Simulation summary

PtCu3 (No. 47) by GGA-PBEsol -> unit cell volume 49.45 Å³, number of formula units Z 1, volume per atom 12.36 Å³
Au3ZnAl2 (No. 123) by r²SCAN -> unit cell volume (6 atoms) 95.66 Å³
Ca6ZrO8 (No. 225) by SevenNet-0 (machine-learned potential) -> unit cell volume 894.7 Å³, number of formula units Z 4, volume per atom 14.91 Å³
HfVNi6 (P-6m2) by GGA-PBE -> unit cell volume 96.31 Å³, number of atoms in the cell 8
CoNiSi4 (No. 141) by LDA -> unit cell volume (Z = 4) 295.6 Å³
Mg2Zr2Ti (No. 139) by r²SCAN -> unit cell volume (Z = 2) 217.1 Å³
Mg2In2Se2S3 (No. 164) by HSE -> unit cell volume (9 atoms) 224.6 Å³
Ag5InSnSb (Pmm2) by PET-OMAD-S (machine-learned potential) -> unit cell volume 156.1 Å³, number of atoms in the cell 8